DFT results

## Zn2HfO4 (Cc)
DFT (r2SCAN) results
cell volume (140 atoms): 1645 Å³

## chalcopyrite silver gallium sulfide
WC results
cell volume: 341.4 Å³
number of atoms in the cell: 16

## MgHg6Te7 (R3m)
AM05 results
cell volume (hexagonal axes, Z = 3): 1473 Å³

## stishovite (silica)
SOGGA results
cell volume: 47.00 Å³
number of formula units Z: 2